formula; symmetry; case; theory; remark; result
HgCdNiF6; P-31c; -; r2SCAN+U shifted to the HSE06 gap; -; "refractive index at long wavelengths 1.63; electronic permittivity 2.66; refractive index at 589 nm 1.65; birefringence at long wavelengths 0.050; birefringence at 589 nm 0.054; Abbe number 39"
MnCr2SbO8; Cmmm; -; r2SCAN+U; -; "magnetisation 0.19 T; spin polarisation at Fermi level 100 %"
cubic Na6SnCl8; Fm-3m; -; r2SCAN+rVV10; -; "rms displacement along one axis at 0 K (Na) 0.074 Å; rms displacement along one axis at 0 K (Sn) 0.046 Å; rms displacement along one axis at 0 K (Cl) 0.065 Å"
monoclinic MgMn3Hg2Te6; C2; lattice parameters set to MgCd3Hg2Te6 values; DFT-PBEsol; -; largest spin moment on one atom 4.329 μB
rhombohedral Rb2NiPu3O12; R-3m; -; DFT-r2SCAN; -; net magnetic moment 0.33 μB/atom
zinc-blende Ge0.5Si0.5; F-43m; phosphorus replacing germanium, at the chemical potential limit most favorable to the defect; r2SCAN with HSE06 band edges; further charges may be stable; formation energy with Fermi level in mid gap 0.61 eV
YCu2 on ZnO(0001); -; -; DFT-r2SCAN; -; interface energy -4.29 J/m²
C10H10O4Te2; P-1; -; rVV10; -; bulk modulus 18 GPa
orthorhombic SrMnF4; Cmcm; -; r2SCAN+U; -; "nearest neighbours (Mn–F) 2.02 Å; nearest neighbours (Sr–F) 2.49 Å"
tetragonal K2Mg5In3; I4/mmm; -; DFT-r2SCAN; -; "unscreened plasma energy of free electrons 4.04 eV; least unscreened plasma energy over polarisations 0.96 eV; lowest plasmon 9.79 eV; plasmonic quality −ε1/ε2 at 633 nm 0.36; sunlight absorbed by an opaque piece 33 %; daylight through a 10 nm film 20 %"
orthorhombic CdZn4S2Se3; Imm2; (100) in-plane biaxial strain of -3%, no out-of-plane cell relaxation; Stillinger-Weber (force field); -; "energy relative to the unstrained cell 22.45 meV/atom; mean in-plane stress, positive in tension -5.693 GPa"
rhombohedral SrRhCu2; R-3m; -; DFT-r2SCAN; -; "width of hyperbolic range 0.00 eV; mean interband ε2 from 800 to 2500 nm 19"
Ti2Rh3; I4/mmm; -; DFT-r2SCAN; -; "interband ε2 (0.5 eV) 65; interband ε2 (0.75 eV) 39; interband ε2 (1 eV) 30; interband ε2 (1.25 eV) 27; interband ε2 (1.5 eV) 20; interband ε2 (2 eV) 19"
monoclinic Bi2Te3; C2/m; at a pressure of 1.5 GPa; r2SCAN+D3(BJ); -; density of states within about 0.2 eV of the Fermi level 0.040 states/eV per atom
tetragonal YZn3Si; I4mm; -; DFT-r2SCAN; -; resistivity times mean free path along worst axis 41.1 ×10⁻¹⁶ Ω m²
orthorhombic Ba5ZnIn2; Pbam; -; DFT-HSE06; doubtful: it includes the strain energy of another functional's geometry; formation energy -0.27 eV/atom